First-principles data

| compound | space group | case | functional | remark | formation energy from the elements [eV per atom] | measured |
|---|---|---|---|---|---|---|
| WMo3Te2Se6 | P-6m2, hexagonal | - | r2SCAN+rVV10 | - | -0.58 | - |
| Ti4NbCo | P4/mmm, tetragonal | - | r²SCAN | - | -0.08 | - |
| InN | R3m | - | GGA-PBEsol | - | 0.01 | InN (wurtzite, P63mc): formation enthalpy = -21 kJ/mol (298 K) |
| orthorhombic zinc germanium dinitride | Pna2_1, orthorhombic | - | r²SCAN | - | -0.32 | - |
| PdPt2NiGe2 | P3m1, trigonal | - | BEEF-vdW | doubtful: it includes the strain energy of another functional's geometry | -0.32 | - |
| Mo2SiSe2S4 | Pc | - | optB86b-vdW | - | -0.73 | - |
| CoAgSnGe2 | Pmmn, orthorhombic | - | r²SCAN | - | 0.05 | - |
| Ni2GaSnAl | P2/c, monoclinic | 2 + 2 superlattice | r²SCAN | - | -0.35 | - |
| PdSnSe4 | C2/m, monoclinic | started as P-1 | DFT-LDA | - | -0.35 | - |
| I4Cl | P1, triclinic | - | r2SCAN+rVV10 | - | -0.07 | - |
| Sc5Pd6Zn | Immm, orthorhombic | - | r²SCAN | - | -0.85 | - |
| delafossite copper indium oxide | - | - | HSEsol | - | -1.26 | - |
| Heusler Rh2MnSn | - | - | vdW-DF-cx | - | -0.42 | - |
| Ag7Au2In2Sn | Imm2, orthorhombic | - | r²SCAN | - | -0.06 | - |
| NbSn3Se8 | P2/m, monoclinic | - | rVV10 | - | -0.40 | - |
| tetragonal BaNi2As2 | - | - | mBEEF | doubtful: it includes the strain energy of another functional's geometry | -0.74 | - |